DFT results

With DFT-r2SCAN, we obtain for K3BrF6 (P21/c) a m*_DOS (electrons) of 23 m_0, a 300 K effective density of conduction-band states NC of 2.8e+21 cm⁻³, an energy separation between the two lowest conduction bands of 0.00 eV, a hole effective mass of 44 m_0, a hole density-of-states effective mass of 23 m_0 and an effective density of states at the valence band edge at 300 K of 2.7e+21 cm⁻³.
With DFT-r2SCAN, we obtain for CaLa2TiO6 (P21/c) a m*_DOS (electrons) of 2.3 m_0, a 300 K effective density of conduction-band states NC of 8.8e+19 cm⁻³, an energy separation between the two lowest conduction bands of 0.00 eV, a hole effective mass of 4.1 m_0, a hole density-of-states effective mass of 11 m_0 and an effective density of states at the valence band edge at 300 K of 9.1e+20 cm⁻³.
With DFT-r2SCAN, we obtain for SrMgF4 (strontium magnesium fluoride) (P21/c) a m*_DOS (electrons) of 0.52 m_0, a 300 K effective density of conduction-band states NC of 9.5e+18 cm⁻³, an energy separation between the two lowest conduction bands of 1.87 eV, a hole effective mass of 4.5 m_0, a hole density-of-states effective mass of 14 m_0 and an effective density of states at the valence band edge at 300 K of 1.3e+21 cm⁻³.
With DFT-r2SCAN, we obtain for Ba5Ge2N6 (C2/c) a m*_DOS (electrons) of 0.39 m_0, a 300 K effective density of conduction-band states NC of 6.2e+18 cm⁻³, an energy separation between the two lowest conduction bands of 0.51 eV, a hole effective mass of 4.3 m_0, a hole density-of-states effective mass of 9.5 m_0 and an effective density of states at the valence band edge at 300 K of 7.4e+20 cm⁻³.
Calculations on La4NiO8 (Cmmm) with r²SCAN+U yield a m*_DOS (electrons) of 3.5 m_0, a 300 K effective density of conduction-band states NC of 1.6e+20 cm⁻³, an energy separation between the two lowest conduction bands of 1.31 eV, a hole effective mass of 5.0 m_0, a hole density-of-states effective mass of 8.7 m_0 and an effective density of states at the valence band edge at 300 K of 6.4e+20 cm⁻³.
With r²SCAN+U, we obtain for Co3(BO3)(PO4) (cobalt borate phosphate) (Cm) a m*_DOS (electrons) of 34 m_0, a 300 K effective density of conduction-band states NC of 4.9e+21 cm⁻³, a CB1–CB2 separation within the CBM spin channel of 0.00 eV, a hole effective mass of 14 m_0, a hole density-of-states effective mass of 12 m_0 and an effective density of states at the valence band edge at 300 K of 9.8e+20 cm⁻³.
With r²SCAN+rVV10, we obtain for C12H17NO5S (P-1) a m*_DOS (electrons) of 5.9 m_0, a 300 K effective density of conduction-band states NC of 3.6e+20 cm⁻³, an energy separation between the two lowest conduction bands of 0.09 eV, a hole effective mass of 16 m_0, a hole density-of-states effective mass of 10 m_0 and an effective density of states at the valence band edge at 300 K of 8.2e+20 cm⁻³.
Calculations on Al(NH3)2I3 (C2/m) with r²SCAN+rVV10 yield a m*_DOS (electrons) of 0.46 m_0, a 300 K effective density of conduction-band states NC of 7.8e+18 cm⁻³, an energy separation between the two lowest conduction bands of 1.59 eV, a hole effective mass of 1.9 m_0, a hole density-of-states effective mass of 4.2 m_0 and an effective density of states at the valence band edge at 300 K of 2.2e+20 cm⁻³.
Calculations on RhSbO4 (Pnc2) with DFT-r2SCAN yield a m*_DOS (electrons) of 2.4 m_0, a 300 K effective density of conduction-band states NC of 9.6e+19 cm⁻³, an energy separation between the two lowest conduction bands of 0.00 eV, a hole effective mass of 2.4 m_0, a hole density-of-states effective mass of 3.7 m_0 and an effective density of states at the valence band edge at 300 K of 1.8e+20 cm⁻³.
With r²SCAN+rVV10, we obtain for Tl4GeSiSe6 (P1) a m*_DOS (electrons) of 1.0 m_0, a 300 K effective density of conduction-band states NC of 2.6e+19 cm⁻³, an energy separation between the two lowest conduction bands of 0.69 eV, a hole effective mass of 0.81 m_0, a hole density-of-states effective mass of 1.6 m_0 and an effective density of states at the valence band edge at 300 K of 5.1e+19 cm⁻³.
Calculations on pseudobrookite Sc2TiO5 with DFT-r2SCAN yield a m*_DOS (electrons) of 8.9 m_0, a 300 K effective density of conduction-band states NC of 6.6e+20 cm⁻³, an energy separation between the two lowest conduction bands of 0.00 eV, a hole effective mass of 1.6 m_0, a hole density-of-states effective mass of 2.7 m_0 and an effective density of states at the valence band edge at 300 K of 1.1e+20 cm⁻³.
With r²SCAN+U, we obtain for Li4MnO4 (P-1) a m*_DOS (electrons) of 2.1 m_0, a 300 K effective density of conduction-band states NC of 7.6e+19 cm⁻³, a CB1–CB2 separation within the CBM spin channel of 0.20 eV, a spin splitting between the conduction band edges of 1.61 eV, a hole effective mass of 3.1 m_0 and a hole density-of-states effective mass of 2.2 m_0.
With DFT-r2SCAN, we obtain for NaLi2USe4 (I4/mmm) a m*_DOS (electrons) of 4.9 m_0, a 300 K effective density of conduction-band states NC of 2.8e+20 cm⁻³, a CB1–CB2 separation within the CBM spin channel of 0.06 eV, a hole effective mass of 0.73 m_0, a hole density-of-states effective mass of 2.6 m_0 and an effective density of states at the valence band edge at 300 K of 1.1e+20 cm⁻³.
Calculations on C16H14ClNO3S (P1) with r²SCAN+rVV10 yield a m*_DOS (electrons) of 7.4 m_0, a 300 K effective density of conduction-band states NC of 5e+20 cm⁻³, an energy separation between the two lowest conduction bands of 1.12 eV, a hole effective mass of 19 m_0, a hole density-of-states effective mass of 11 m_0 and an effective density of states at the valence band edge at 300 K of 9.4e+20 cm⁻³.
With r²SCAN+rVV10, we obtain for ZnPd(NH3)4(C2O4)2·4H2O (I222) a m*_DOS (electrons) of 11 m_0, a 300 K effective density of conduction-band states NC of 9.2e+20 cm⁻³, an energy separation between the two lowest conduction bands of 0.00 eV, a hole effective mass of 14 m_0, a hole density-of-states effective mass of 14 m_0 and an effective density of states at the valence band edge at 300 K of 1.3e+21 cm⁻³.
Calculations on HgCdNiF6 (P-31c) with r²SCAN+U yield a m*_DOS (electrons) of 0.49 m_0, a 300 K effective density of conduction-band states NC of 8.5e+18 cm⁻³, a CB1–CB2 separation within the CBM spin channel of 1.38 eV, a hole effective mass of 14 m_0, a hole density-of-states effective mass of 14 m_0 and an effective density of states at the valence band edge at 300 K of 1.3e+21 cm⁻³.